Simulation summary

MACE-MPA-0 (machine-learned potential) run on V8Nb (I4/mmm) finished: elastic stiffness constant C44 = 4.71 GPa, VRH Poisson's ratio = 0.445
r2SCAN with spin–orbit coupling run on BaSrGa4O8 (barium strontium gallium oxide) (Imm2), conduction electrons finished: Seebeck coefficient at 600 K and a carrier concentration of 1e+18 cm⁻³ = -457 μV K⁻¹, Seebeck coefficient at 600 K and a carrier concentration of 1e+19 cm⁻³ = -263 μV K⁻¹, Seebeck coefficient at 600 K and a carrier concentration of 1e+20 cm⁻³ = -100 μV K⁻¹